- Ga2 Li2 Pt1 (space group R-3m): r²SCAN+rVV10 magnetic moment 0.00 μB/formula unit
- HfRe3N6 (space group P63/mcm): DFT-r2SCAN magnetic moment 0.00 μB/formula unit
- Cu3 Mn3 O8 (space group P4_32_12): r²SCAN+U total magnetization per formula unit 8.00 μ_B
- Al1 Nb1 Zr1 (space group Pnma): DFT-r2SCAN total magnetization 0.00 μB per formula unit
- F6 Fe1 Tl1 V1 (space group Imma): PBE+U net magnetic moment 0.00 μB/formula unit
- cubic Cu3N: DFT-r2SCAN total magnetic moment 0.00 μB/formula unit
- Ca1 Mg5 N6 O2 Ta2 (space group Pc): DFT-r2SCAN net magnetic moment 0.00 μB per formula unit
- Co2 Ga2 Ge1 (space group P-3m1): r²SCAN+rVV10 magnetic moment 0.00 μB per formula unit
- Ga3 N5 Sc2 (space group Cmc2_1): DFT-r2SCAN total magnetic moment per formula unit 0.00 μB
- Cd3 Te4 Tl2 (space group Ibam): DFT-PBE total magnetic moment 0.00 μB per formula unit
- Al1 F1 O1 (space group Pmn2_1): DFT-r2SCAN magnetic moment 0.00 μB per formula unit
- wurtzite InP: DFT-r2SCAN total spin moment 0.00 μB per formula unit
- W2CrSi2C5 (space group P3m1): HSE12 (remark: another spin order may be lower) magnetic moment 2.69 μB/formula unit
- rock salt GeSe: DFT-r2SCAN net magnetic moment 0.00 μB/formula unit
- In1 S2 Ta1 (space group P2_1/m): r²SCAN+rVV10 total magnetic moment 0.00 μB/formula unit
- Co1 Sb2 Te5 (space group P3): r²SCAN+rVV10 (remark: the magnetic order is undecided) total magnetization 0.41 μB per formula unit
- Pd1 Rh2 Si1 (space group Pnma): DFT-r2SCAN total spin moment 0.00 μB per formula unit
- Mg1 Mn2 (space group P6_3/mmc): DFT-r2SCAN total spin moment 0.00 μB per formula unit
- Sc2MnAlBi (space group P1): r²SCAN+rVV10 total magnetic moment 0.00 μB per formula unit
- Ba1 Fe2 Se3 (space group Pnma): AM05 (remark: in its own antiferromagnetic order) net moment per formula unit 0.00 μB
- Ag2 Br3 (space group R-3c): DFT-r2SCAN (remark: the magnetic order is undecided) total spin moment 0.84 μB per formula unit
- FeCo2Ni2Pd3 (space group Pm): vdW-DF-cx (remark: another spin order may be lower) magnetic moment 8.63 μB/formula unit
- V8Al4C3N (space group P-3m1): DFT-r2SCAN net moment per formula unit 0.00 μB
- As1 C1 Ta2 V1 (space group Cmcm): DFT-PBE total spin moment per formula unit 0.00 μB
- Ba1 Co1 O8 V2 (space group P-3): DFT-r2SCAN net moment per formula unit 5.00 μB
- F6 Ir1 Na1 (space group R-3): BLYP (remark: other calculations of this phase find no net moment) total magnetization 2.00 μB per formula unit
- Mg2Ga2Al (space group P4/mbm): DFT-PBEsol net moment 0.00 μB/formula unit
- Cu4 Ge4 Sc3 (space group Immm): DFT-r2SCAN magnetic moment 0.00 μB/formula unit
- Ag1 K2 Nb1 S4 (space group Fddd): r²SCAN+rVV10 total magnetic moment 0.00 μB/formula unit
- MgSnTe2 (space group P63mc): r²SCAN+rVV10 magnetic moment 0.00 μB per formula unit
- Cu2 Ge2 U1 (space group I4/mmm): DFT-HSE06 (remark: other calculations of this phase find no net moment) total spin moment per formula unit 2.79 μB
- La2NS (space group P63/mmc): DFT-r2SCAN magnetic moment 0.00 μB per formula unit